First-principles data

MoS6V2 [R-3, rhombohedral] | rVV10 | unit cell volume (hexagonal axes) 481.9 Å³ | number of atoms in the cell 27
BaBi5 [Cmmm, orthorhombic] | r2SCAN+rVV10 | unit cell volume 403.1 Å³ | number of atoms in the cell 12 | volume per atom 33.59 Å³
Ru5Si3 [Pbam] | PET-OMat-S (machine-learned potential) | unit cell volume 210.3 Å³ | number of formula units Z 2
B2DyFe3 [P6/mmm, hexagonal] | DFT-r2SCAN (remark: doubtful) | unit cell volume (6 atoms) 68.17 Å³
Ge3O8Si [P2_1/c, monoclinic] | HSEsol | unit cell volume 208.8 Å³ | number of formula units Z 2 | volume per atom 8.700 Å³
CuPt-type AlInP2 | PET-OMAD-S (machine-learned potential) | unit cell volume (hexagonal axes) 273.9 Å³ | number of formula units Z 3
2H-Se2W | DFT (LDA) | unit cell volume (Z = 2) 117.7 Å³
Ag3PO4 [I-42m] | SevenNet-0 (machine-learned potential) | unit cell volume (16 atoms) 239.4 Å³
CuSbSiTe4 [I-4, tetragonal] | DFT (LDA) | unit cell volume (14 atoms) 437.0 Å³
D022-TiGa3 [I4/mmm] | DFT-PBE | unit cell volume 127.5 Å³ | number of formula units Z 2
C16H8Br6IS12 [P-1, triclinic] | r2SCAN+rVV10 | unit cell volume 725.8 Å³ | number of formula units Z 1 | volume per atom 16.88 Å³
InPdSc [Cmcm, orthorhombic] | DFT-PBEsol | unit cell volume 223.0 Å³ | number of atoms in the cell 12 | volume per atom 18.58 Å³
NiRhSr2 [R3m, rhombohedral] | r2SCAN+rVV10 | unit cell volume (hexagonal axes, 12 atoms) 361.2 Å³
Ag4CuAuTa2Te8 [I-4m2] | DFT-PBEsol | unit cell volume 957.8 Å³ | number of formula units Z 2
Ti4GaSi [I422] | MACE-MPA-0 (machine-learned potential) | unit cell volume (12 atoms) 191.2 Å³
CuGeIn2O6 [Pnma, orthorhombic] | DFT-r2SCAN | unit cell volume 459.2 Å³ | number of formula units Z 4